DFT results

Calculations on rhombohedral Gd3Pt4 (space group R-3) with r2SCAN yield a net magnetic moment per formula unit of 21.4 μB.

Calculations on rhombohedral Mg2BeZn3 (space group R-3m) with r2SCAN yield a magnetic moment of 0.00 μB/formula unit.

Calculations on tetragonal Sr8Ca (space group I4/mmm) with r2SCAN yield a magnetic moment of 1.46 μB/formula unit.

With r2SCAN+U, we obtain for Mn3Cr2Si3O12 garnet (remark: the magnetic order is undecided) a total spin moment per formula unit of 21.0 μB.